First-principles data

Rb2Li2HfSe4 [C222] | r²SCAN | unit cell volume 540.5 Å³ | number of atoms in the cell 18
HoTeH [P$\bar{6}$m2] | BEEF-vdW (remark: not the ground state) | cell volume 61.15 Å³ | number of atoms in the cell 3
Cu$_{4}$RbFr$_{3}$ [Pmmm] | r²SCAN | unit-cell volume (8 atoms) 320.3 Å³ | volume per atom 40.04 Å³
Ga$_{2}$SrH$_{6}$ [R3m] | r2SCAN+D3(BJ) | unit cell volume (hexagonal axes) 397.4 Å³ | number of atoms in the cell 27